Computed values

formula	space group	theory	Sommerfeld constant γ [mJ/(mol K²)]
AlBaGe	P63/mmc, No. 194	PBEsol with the coupling to phonons	7.93
C5Ti2V3	R-3m, No. 166	PBEsol with the coupling to phonons	18.01